DFT results

1. Sn3GeSi8 in Cm: PET-OMat-S (machine-learned potential) unit cell volume (Z = 2) 621.7 Å³
2. Al3Ga3N4As2 in P3m1: PET-MAD-S 1.6 (machine-learned potential) unit cell volume 169.5 Å³, number of formula units Z 1, volume per atom 14.12 Å³
3. beta-nickel monoaluminide: PBE unit cell volume 24.23 Å³, number of atoms in the cell 2
4. Cs2Rb2NiPdSe4 in Pmm2: r2SCAN unit cell volume 305.2 Å³, number of formula units Z 1
5. (NO2)SbF6 in Cmmm: rev-vdW-DF2 unit cell volume 281.2 Å³, number of atoms in the cell 20, volume per atom 14.06 Å³
6. Zn-Zr-Ti compound ZnZr3Ti2 in P4/mmm: PET-OMat-S (machine-learned potential) unit cell volume (6 atoms) 119.1 Å³
7. potassium tetrafluorobromate in I4/mcm: r2SCAN+rVV10 unit cell volume (Z = 4) 407.8 Å³, volume per atom 16.99 Å³
8. FeI3O9 in P63: PBE (remark: not the ground state) unit cell volume 408.3 Å³, number of formula units Z 2, volume per atom 15.70 Å³
9. BiSbTe3 in R3m: SevenNet-l3i5+D3(BJ) (machine-learned potential) unit cell volume (hexagonal axes) 486.9 Å³, number of atoms in the cell 15
10. B2 NiMn in Pm-3m: PBEsol unit cell volume (Z = 1) 23.75 Å³, volume per atom 11.88 Å³
11. NaRaSb (sodium radium antimonide) in P-62m: r2SCAN+rVV10 unit cell volume 334.3 Å³, number of formula units Z 3, volume per atom 37.15 Å³
12. Zr-Ti-V-Pd compound Zr3Ti2VPd2 in C2: PET-OMat-S (machine-learned potential) unit cell volume (Z = 2) 288.9 Å³
13. 1T-hafnium disulfide: PET-OMAD-S+D3(BJ) (machine-learned potential) unit cell volume 60.77 Å³, number of atoms in the cell 3
14. Nb2ZrGeO8 in I-42m: r2SCAN unit cell volume 254.3 Å³, number of formula units Z 2
15. CoPdAs4 (cobalt palladium arsenide) in P2/m: r2SCAN unit cell volume 102.3 Å³, number of atoms in the cell 6, volume per atom 17.05 Å³
16. YHfSb (yttrium hafnium antimonide) in I4/mmm: r2SCAN unit cell volume (Z = 4) 300.0 Å³, volume per atom 25.00 Å³
17. Sc4Po3Te in Pm-3m: MS2 unit cell volume (8 atoms) 213.7 Å³, volume per atom 26.72 Å³
18. CdHg4Se5 (cadmium mercury selenide) in R3m: PBE unit cell volume (hexagonal axes) 925.1 Å³, number of atoms in the cell 30
19. LiNbOsGe (lithium niobium osmium germanide) in F-43m: SCAN unit cell volume (16 atoms) 224.5 Å³
20. W-Ag-Ni compound WAg2Ni in P4/mmm: HSE06 unit cell volume (4 atoms) 61.47 Å³, volume per atom 15.37 Å³
21. Li2MgI4 (lithium magnesium iodide) in Cmmm: PET-OMAD-S+D3(BJ) (machine-learned potential) unit cell volume 377.7 Å³, number of atoms in the cell 14
22. Sr-Rh-Pd-Bi compound Sr2RhPdBi2 in Ibam: r2SCAN+rVV10 unit cell volume (24 atoms) 654.7 Å³
23. titanium dioxide in P63/mmc: WC unit cell volume (Z = 4) 290.9 Å³, volume per atom 24.24 Å³
24. Re-Ir compound Re7Ir in Pmma: r2SCAN unit cell volume (16 atoms) 233.4 Å³, volume per atom 14.59 Å³